Simulation summary

When Ru16SiGe (C2/m) is calculated with DFT (PBEsol) (remark: doubtful: it relaxed to a cell whose proportions differ from the given one's by over 8%), the volume of the conventional unit cell is 483.0 Å³, the number of formula units Z is 2 and the volume per atom is 13.42 Å³.